Task: estimate the r2SCAN+U result for Ba2GdMoO6 (C2/m).
Answer: C46 0.1 GPa

Q: What does r2SCAN+U and PBEsol+U give for bismuth nickel manganese oxide (C2/c)?
A: The static dielectric constant κ is 48.

Task: estimate the DFT-r2SCAN result for AlPt4La2Ge3 (P-4m2).
Answer: DOS at the Fermi level 0.52 per eV per atom

Task: estimate the DFT-r2SCAN result for Sc4BiP3 (P63/mmc) (remark: metallic, and in good metals electrons carry most of the heat).
Answer: bulk-to-shear modulus ratio 1.76, longitudinal sound velocity 5.75 km/s, speed of sound (transverse waves) 3.27 km/s, average sound velocity 3.63 km/s, Debye temp. 395 K and amorphous limit of the lattice thermal conductivity 0.91 W/(m·K)

Q: What does DD-RSH-CAM give for silver cadmium iodide (P-42m)?
A: The calculated VBM–CBM gap is 3.9 eV.

Task: estimate the DFT-r2SCAN result for the (100) facet of TaZrAlO6 (P42nm).
Answer: E_surf 1.3 J/m^2

Q: What does r2SCAN+rVV10 give for amorphous In14.5Sn14.1Ga8.6O62.8 (remark: a learned potential made the glass)?
A: The Cahill-Watson-Pohl minimum thermal conductivity at T = 300 K is 0.94 W/(m·K), the high-T Cahill-Watson-Pohl minimum thermal conductivity is 1.1 W/(m·K), the vL is 5.13 km/s and the shear wave velocity is 2.59 km/s.

Q: What does a test of r2SCAN+U's magnetic order (no splitting calculated) give for Ni5SnO10B2 (P21/c)?
A: The HSE06 mean altermagnetic band splitting is 0.000 eV.

Task: estimate the r2SCAN with hybrid band edges result for amorphous Al0.9Nb0.1O1.6 on monolayer MoS2 (remark: a learned potential made the glass; this method failed its lab check).
Answer: conduction band discontinuity (Al0.9Nb0.1O1.6 relative to MoS2) 1.982 eV and valence band discontinuity (barrier for holes) 2.853 eV

Task: estimate the DFT-r2SCAN result for Sr3Ca4Mg (P4/mmm).
Answer: ρλ along the worst axis 21.0 ×10⁻¹⁶ Ω m²

Q: What does DFT-r2SCAN give for PdNiTi2 (Pm) (remark: metallic, and in good metals electrons carry most of the heat)?
A: The bulk-to-shear modulus ratio is 3.11, the longitudinal sound velocity is 5.58 km/s, the speed of sound (transverse waves) is 2.65 km/s, the average sound velocity is 2.98 km/s, the Debye temp. is 364 K and the amorphous limit of the lattice thermal conductivity is 1.0 W/(m·K).

Task: estimate the DFT-r2SCAN result for sodium trifluoroberyllate (C2/c).
Answer: volume 11 A^3/atom

Q: What does MEAM (force field) give for Ni2CoFe3 (Pmmm)?
A: The G_VRH is 61.17 GPa, the E_VRH is 165.9 GPa, the Poisson's ratio (Hill) is 0.356, the longitudinal acoustic velocity (polycrystalline average) is 5.761 km/s, the speed of sound (shear waves, polycrystal) is 2.720 km/s and the θD from elastic constants is 403.6 K.

Q: What does DFT-r2SCAN give for DyBi2O4Cl (P4/mmm)?
A: The energy separation between the two highest valence bands is 0.61 eV.

Q: What does r2SCAN+rVV10 give for Nb3S4 (P-3m1)?
A: The unscreened free-electron (Drude) plasma energy is 4.07 eV, the minimum unscreened plasma energy over polarizations is 1.26 eV, the position of the lowest plasmon resonance is 10.42 eV, the solar absorptance of an opaque sample is 54 %, the T_vis of a 10 nm film is 36 % and the width of the hyperbolic region is 0.56 eV.

Q: What does r2SCAN+rVV10 with HSE06 band edges give for a Ni dopant on a Mg site (Ni_Mg) in Al2Mg2S5 (P-3m1)?
A: The emission FWHM at 300 K for electron capture in charge state +1 is 0.46 eV.

Q: What does DFT-r2SCAN give for Nb16Ca6RbO32 (P2)?
A: The ΔHf is -2.8 eV/atom.

Q: What does DFT-r2SCAN give for Ir2KAs2 (I4/mmm)?
A: The ρλ along the worst axis is 111 ×10⁻¹⁶ Ω m².

Task: estimate the r2SCAN+rVV10 result for SrBr2F8 (I-4).
Answer: crystallographic density Dx 3.96 g/cc, energy relative to competing phases -19 meV atom⁻¹ and energy of cohesion 2.98 eV/atom

Q: What does DFT-PBEsol give for MgLi2Br4 (Cmmm) (+2.25% shear strain between [100] and [001]) (remark: without LO-TO splitting)?
A: The top zone-centre optical mode is 345 1/cm.

Task: estimate the SevenNet-0 (machine-learned potential) result for CuAg5 (P-3m1).
Answer: bulk modulus 94 GPa

Task: estimate the DFT-r2SCAN result for YMoN3 (C2/c).
Answer: Frohlich coupling strength for holes 1.40, polaron binding energy for holes 93 meV, polaron mass for holes 1.4 m₀ and mean longitudinal optical phonon energy 66 meV

Task: estimate the HSE12 result for Y2ZnAl (Amm2).
Answer: calculated VBM–CBM gap 0.0 eV

Task: estimate the r2SCAN+U result for CaFe3C4O12 (R3).
Answer: largest sphere-integrated spin magnetic moment 3.46 μB